| crystal | space group | theory | magnetic moment [μB per formula unit] |
|---|---|---|---|
| orthorhombic B1 Mg2 O5 Sc1 | Pbam, No. 55 | r2SCAN | 0.00 |